DFT results

[DFT (r2SCAN)] Ba3HfTiSnO9 [No. 156]: cell volume (Z = 1) = 206.6 Å³
[DFT (r2SCAN)] DyPtSi [No. 62]: unit-cell volume = 222.0 Å³, number of atoms in the cell = 12
[hybrid DFT (HSE06)] LaEuFe2O6 [Pmn21]: cell volume V (20 atoms) = 236.8 Å³
[DFT (r2SCAN)] AgCu2TaSe4 [No. 111]: volume of the conventional unit cell (8 atoms) = 199.7 Å³
[DFT-PBEsol] ordered HfSi1.5Ge2.5 [No. 160]: volume of the conventional unit cell (hexagonal axes) = 708.5 Å³, number of atoms in the cell = 30
[DFT (LDA)] AlNiP [No. 187]: unit-cell volume = 39.24 Å³, number of atoms in the cell = 3, volume per atom = 13.08 Å³
[DFT-PBE] NaCrSe2 [R-3m]: volume of the unit cell (hexagonal axes, 12 atoms) = 252.6 Å³
[TPSS] TaNb2Mo3 [No. 123]: unit-cell volume (Z = 1) = 99.75 Å³
[rev-vdW-DF2] TaWS4 [No. 6]: unit cell volume (6 atoms) = 111.0 Å³, volume per atom = 18.50 Å³
[PBE+rVV10L] HfNbC2 [P4/mmm]: volume of the unit cell (Z = 1) = 47.49 Å³
[DFT-PBEsol] WPt2Ni [No. 47]: cell volume V = 55.82 Å³, number of atoms in the cell = 4, volume per atom = 13.95 Å³
[r²SCAN+rVV10] CsCl-type thallous bromide: unit cell volume = 61.46 Å³, number of formula units Z = 1